Calculated properties

GGA-PBEsol run on MoRu (space group Pmmn) finished: cell volume V (4 atoms) = 57.58 Å³
r²SCAN run on cubic TiS2 finished: cell volume V (Z = 16) = 945.1 Å³, volume per atom = 19.69 Å³
SOGGA11 run on Hg4MgSe4Te (space group Imm2) finished: cell volume V = 660.4 Å³, number of formula units Z = 2, volume per atom = 33.02 Å³
PET-OMAD-S (machine-learned potential) run on WS2O (space group Cmme) (remark: doubtful: it relaxed to a cell whose proportions differ from the given one's by over 8%) finished: cell volume V (16 atoms) = 353.3 Å³
HSE run on Hf2N2Se (space group P63/mmc) finished: cell volume V (10 atoms) = 147.0 Å³
PET-OMAD-S (machine-learned potential) run on BaSi2 (space group Cmmm) finished: cell volume V = 146.4 Å³, number of atoms in the cell = 6
r²SCAN run on In3SnO6 (space group R-3) finished: cell volume V (hexagonal axes) = 810.0 Å³, number of atoms in the cell = 60
CHGNet 0.3.0 (machine-learned potential) run on Fe2OF3 (space group Pmn21) (remark: not the ground state) finished: cell volume V (Z = 2) = 146.2 Å³, volume per atom = 12.19 Å³
r²SCAN run on Ti7TcO16 (space group P21/m) finished: cell volume V (48 atoms) = 553.0 Å³, volume per atom = 11.52 Å³
PET-OMAD-S (machine-learned potential) run on B4P2BiSb (space group P-4m2) finished: cell volume V (8 atoms) = 118.5 Å³
r²SCAN run on Hf7WO16 (space group P1) finished: cell volume V (Z = 1) = 264.7 Å³
MACE-MPA-0 (machine-learned potential) run on FeNi6Ga (space group P4/mmm) finished: cell volume V (Z = 1) = 90.38 Å³
r2SCAN+U run on Cs2TlCrF6 (space group Fm-3m) finished: cell volume V = 771.6 Å³, number of formula units Z = 4, volume per atom = 19.29 Å³
SevenNet-0 (machine-learned potential) run on ScAlO3 (space group R3c) finished: cell volume V (hexagonal axes) = 301.8 Å³, number of formula units Z = 6
r2SCAN+rVV10 run on UV2O8 (space group C2/m) finished: cell volume V (44 atoms) = 560.6 Å³
SevenNet-0 (machine-learned potential) run on Sc3Ga (space group Pm-3m) finished: cell volume V (4 atoms) = 85.18 Å³